r²SCAN predicts that Au3Pt4Pd2 (space group Immm) has a volume of the conventional unit cell of 286.4 Å³, a number of atoms in the cell of 18 and a volume per atom of 15.91 Å³.
r²SCAN+rVV10 predicts that Rh3Y2Si (space group P63/mmc) has a unit cell volume of 204.4 Å³, a number of formula units Z of 2 and a volume per atom of 17.03 Å³.
r²SCAN gives Pt5Cu (space group P-62m) a unit cell volume (Z = 1) of 89.10 Å³ and a volume per atom of 14.85 Å³.
PBEsol predicts that Cu6Nb7 (space group R-3m) has a cell volume V (hexagonal axes) of 571.8 Å³ and a number of formula units Z of 3.
PET-MAD-S 1.6 (machine-learned potential) gives AlInN2 (space group R-3m) a volume of the unit cell (hexagonal axes, 12 atoms) of 124.4 Å³.
r²SCAN gives DyCu4In (space group F-43m) a volume of the unit cell (24 atoms) of 367.9 Å³.
PBEsol predicts that Be2GeSiAs4 (space group Fmm2) has a cell volume V (32 atoms) of 616.7 Å³.
r²SCAN gives FeMnCs2H6 (space group I4/mmm) a volume of the unit cell of 293.8 Å³, a number of formula units Z of 2 and a volume per atom of 14.69 Å³.
r²SCAN gives Sc6Zn6SnSi2 (space group C2/m) a conventional cell volume (30 atoms) of 534.0 Å³.
r²SCAN gives Al4FeMn3 (space group P4/mmm) a volume of the unit cell of 109.0 Å³ and a number of formula units Z of 1.
r²SCAN+rVV10 predicts that TiVO6H4 (space group C2) has a cell volume V (Z = 2) of 202.3 Å³.
r²SCAN gives BaYZrPdAu (space group C2/m) a unit cell volume of 522.6 Å³ and a number of atoms in the cell of 20.